DFT results

Crystal & Space group & Functional & Result \\
\hline
WMo3Se2Te6 & P3m1 & rev-vdW-DF2 & unit cell volume 291.4 Å³; number of formula units Z 1 \\
W2HfTiO8 & Pmmm & r2SCAN & unit cell volume 136.7 Å³; number of formula units Z 1 \\
NiSnNb$_2$O$_8$ & C2/m, #12 & PBE & unit cell volume 336.9 Å³; number of formula units Z 2; volume per atom 14.04 Å³ \\
HfSc$_2$Zn$_3$ & P4/mmm, #123 & r2SCAN & unit cell volume (6 atoms) 109.0 Å³ \\
MgAuIn$_4$ & P4/nbm, #125 & r2SCAN & unit cell volume 276.6 Å³; number of atoms in the cell 12 \\
Sc$_3$AlN$_4$ & Cm, #8 & r2SCAN & unit cell volume (16 atoms) 201.5 Å³ \\
MoAg$_8$Ge$_7$Si$_8$P$_{24}$ & Cm, #8 & r2SCAN & unit cell volume 1931 Å³; number of atoms in the cell 96 \\
Ta$_3$CN$_2$ & Amm2, #38 & HSE06 & unit cell volume 138.3 Å³; number of formula units Z 2 \\
hafnium tungstate (HfW$_2$O$_8$) & P$\bar{3}$m1, #164 & r2SCAN+U & unit cell volume 183.7 Å³; number of atoms in the cell 11 \\
GePb$_9$ & R3m, #160 & PET-OMat-S (machine-learned potential) & unit cell volume (hexagonal axes, Z = 3) 1240 Å³; volume per atom 41.32 Å³ \\
Pb$_2$SSe & R$\bar{3}$m, #166 & MACE-MPA-0 (machine-learned potential) & unit cell volume (hexagonal axes) 344.6 Å³; number of formula units Z 3 \\
Mg$_{16}$Sn$_{16}$As$_{15}$P$_{16}$N & C2, #5 & HSEsol & unit cell volume (Z = 2) 3215 Å³ \\
Pb2TiZrO6 & P4/mmm & r2SCAN & unit cell volume 132.7 Å³; number of atoms in the cell 10 \\
W$_7$Ge$_3$ & P4$_2$/m, #84 & r2SCAN & unit cell volume (Z = 4) 617.6 Å³ \\
CoRuSb$_3$As & C2/m, #12 & r2SCAN & unit cell volume 470.4 Å³; number of atoms in the cell 24 \\
Ta$_2$AsP & Imm2, #44 & vdW-DF-C09 & unit cell volume 131.6 Å³; number of formula units Z 2 \\
Sr$_3$V$_2$TlO$_8$ & Aem2, #39 & PBE+U & unit cell volume 783.4 Å³; number of atoms in the cell 56 \\
Zn$_2$STe & R3m, #160 & PET-OMat-S (machine-learned potential) & unit cell volume (hexagonal axes) 297.6 Å³; number of formula units Z 3; volume per atom 24.80 Å³ \\
BaSrOTe & P4/mmm, #123 & LDA & unit cell volume 118.3 Å³; number of formula units Z 1 \\
NaFeTiS$_3$ & P2$_1$/m, #11 & r2SCAN & unit cell volume (Z = 2) 227.5 Å³ \\
Al$_3$VO$_7$ & R3m, #160 & r2SCAN & unit cell volume (hexagonal axes) 360.7 Å³; number of formula units Z 3; volume per atom 10.93 Å³ \\
Sn$_3$SiGe$_4$ & P$\bar{4}$3m, #215 & r2SCAN & unit cell volume 213.8 Å³; number of formula units Z 1 \\
Ta3Fe6GaSn2 & Immm & r2SCAN & unit cell volume (Z = 2) 341.5 Å³ \\
YFeB$_{14}$ & Imma, #74 & r2SCAN & unit cell volume 510.1 Å³; number of formula units Z 4 \\
Fe$_2$Pt$_3$Co$_3$ & P$\bar{4}$m2, #115 & PBE & unit cell volume (Z = 1) 104.9 Å³ \\
Cu2MnSnSSe3 & Cm & LDA & unit cell volume 343.6 Å³; number of atoms in the cell 16 \\
BaCaCu$_8$Sb$_4$ & C2/m, #12 & MACE-MPA-0 (machine-learned potential) & unit cell volume 576.5 Å³; number of atoms in the cell 28 \\
LaMnSbO$_6$ & P312, #149 & HSE06 & unit cell volume 118.0 Å³; number of atoms in the cell 9 \\
SrSi4O9 & P-6c2 & PBEsol & unit cell volume 334.0 Å³; number of atoms in the cell 28 \\
KHS$_3$ & P2$_1$, #4 & r2SCAN & unit cell volume 231.0 Å³; number of atoms in the cell 10 \\
Ti$_3$Zn$_2$Al & P4/mmm, #123 & SOGGA & unit cell volume (Z = 1) 90.31 Å³ \\
Cu$_4$Te$_5$Se & Pmmn, #59 & r2SCAN & unit cell volume 480.0 Å³; number of atoms in the cell 20; volume per atom 24.00 Å³ \\